DFT results

Crystal; Symmetry; Case; Theory; Remark; Result
Ca₃GeO₅; P4̄3m; -; HSE12; -; calculated bandgap 4.52 eV
Ni₆InTe₂ (nickel indium telluride); I4mm; -; DFT-PBEsol; -; "mass density 9.01 g/cc; energy relative to competing phases 3 meV per atom; density of states at the Fermi level 0.62 per eV per atom"
Co-Ni-Sn compound CoNi₆Sn; P6̄m2; -; DFT (r2SCAN); -; "PDOS(EF) of cobalt 3d orbitals per eV per atom of Co 1.16; PDOS(EF) of nickel 3d orbitals per eV per atom of Ni 1.12; PDOS(EF) of tin 5s orbitals per eV per atom of Sn 0.035; PDOS(EF) of tin 5p orbitals per eV per atom of Sn 0.26"
Cs₂Li₄PSb; Pmm2; -; HISS+SOC; -; lowest ω_opt(Γ) (< 0 if imaginary) 28.04 cm⁻¹
LaSc₃S₆ (lanthanum scandium sulfide); P2₁/c; spin-paired calculation; r2SCAN+rVV10; -; calculated bandgap 1.53 eV
FrGdCdTe₃ (francium gadolinium cadmium telluride); Cmcm; -; r2SCAN+rVV10; -; "energy above hull (E_hull) 0.0 meV per atom; mass density 6.35 g/cc; SOC-corrected formation energy -1.270 eV per atom"
LaPd₂Si₂ (lanthanum palladium silicide); P4/nmm; -; DFT (r2SCAN); -; "real part of the dielectric constant at a wavelength of 633 nm -2.3; imaginary dielectric function ε2(633 nm) 12"
LaMg₂Si₂ (lanthanum magnesium silicide); P4/mmm; (112) face; DFT (r2SCAN); -; E_surf 1.11 J/m2
IrNiSe₄ (iridium nickel selenide); C2/m; S-for-Se substitution (SSe) (next to 2 Ir and 1 Ni), site fraction 1/24; rVV10; -; electronic density of states near the Fermi level (within about 0.4 eV) 0.526 states/eV per atom
M-type YTaO₄; -; hole-type charge carriers; HSE06 with spin–orbit coupling; -; "600 K Seebeck coefficient when doped to 1e+18 carriers per cubic centimeter 725 uV/K; 600 K Seebeck coefficient when doped to 1e+19 carriers per cubic centimeter 527 uV/K; 600 K Seebeck coefficient when doped to 1e+20 carriers per cubic centimeter 331 uV/K; 600 K Seebeck coefficient when doped to 1e+21 carriers per cubic centimeter 156 uV/K"
Cu₂AuPSe₄; I4̄2m; -; DFT (r2SCAN); -; atomic volume 21.6 Å³ per atom
Ti-Pt-Cu compound TiPt₃Cu₂; Cmmm; -; DFT (r2SCAN); -; "modulus of elasticity in shear 88.5 GPa; Young modulus 234 GPa; Poisson's coefficient ν 0.32; mass density 15.1 g/cc; K 221 GPa; universal anisotropy factor AU 0.46"
Al₂TeO₆; P321; -; DFT (r2SCAN); -; "me* (DOS) 0.47 m_0; effective density of states at the conduction band edge at room temperature 8.1e+18 cm⁻³; energy offset of the second conduction band from the first 0.87 eV; effective hole mass 5.4 m_0; valence-band density-of-states effective mass 11 m_0; effective density of states in the valence band at room temperature 8.7e+20 cm⁻³"
Fe-Co-Pt-Ni compound FeCoPt₂Ni₄; C222; -; DFT (r2SCAN); -; "mass density 12.64 g/cc; average distance from each atom to its closest neighbor 2.567 Å; lattice parameter a 5.199 Å; lattice parameter b 7.184 Å; length of lattice vector c 5.202 Å; avg. distance from Co to its 12 NNs 2.577 Å"
Ti₂ZnN MAX phase; -; Ta-for-Ti substitution (TaTi), site fraction 1/16; DFT (r2SCAN); -; electronic density of states near the Fermi level (within about 0.4 eV) 0.487 states/eV per atom
MgFe₂O₅ (magnesium iron oxide); Cmcm; calculated at 300 K; r2SCAN+U; -; "κL,a 6.0 W/mK; b-axis lattice thermal conductivity 7.7 W/mK; lattice thermal conductivity κl in the c direction 8.4 W/mK"
CaMg30CoO32; P4/mmm; -; hybrid DFT (HSE06); -; highest Co on-site moment magnitude within atom-centered spheres 2.58 Bohr magnetons
SrZnSi₂ (strontium zinc silicide); Pnma; -; DFT (r2SCAN); -; ρλ figure of merit along the worst transport axis 151 ×10⁻¹⁶ Ω m²
CsNaCuAs (cesium sodium copper arsenide); P2₁/m; -; r2SCAN+rVV10; -; "Vzz(Cs) -5.60 ×10²¹ V/m²; quadrupole asymmetry parameter for cesium 0.17; size of the Cs NMR quadrupolar coupling CQ 0.465 MHz; highest Cs NQR frequency 0.099 MHz; Vzz(Na) 2.15 ×10²¹ V/m²; quadrupole asymmetry parameter for sodium 0.08"
SrAgScSe₃ (strontium silver scandium selenide); P2₁/m; -; DFT (r2SCAN); -; "ratio of bulk modulus to shear modulus 2.00; longitudinal elastic wave velocity (vl) 3.94 km s⁻¹; transverse elastic wave velocity vt 2.16 km s⁻¹; average sound speed v_avg 2.41 km s⁻¹; Debye temp. 247 K; minimum phonon thermal conductivity 0.54 W/mK"
AgScZrTe₄ (silver scandium zirconium telluride); P2/m; -; r2SCAN+rVV10; -; atomic volume 28.5 Å³ per atom
C₂₆H₂₆BrN₃O₃; P1; -; hybrid DFT (HSE06); -; "calculated smallest valence-to-conduction band separation at the same k-point 3.18 eV; calculated band gap with SOC 3.16 eV"
CsPrS₂ (cesium praseodymium sulfide); R3̄m; Cl-for-S substitution (ClS); r2SCAN+rVV10 with HSE06 band edges; "further charges may be stable; 4f levels left out"; "E(+/0) - E_VBM 2.96 eV; E_CBM - E(+/0) 0.04 eV"
Ta₂O₅ (tantalum oxide); Cm; -; DFT (r2SCAN); -; "pressure coefficient of the band gap dE_g/dP 22.6 meV/GPa; calculated derivative of the band gap with respect to ln V -3.31 eV; calculated rate of change of the minimum vertical gap with the natural logarithm of volume -3.41 eV; K 147 GPa"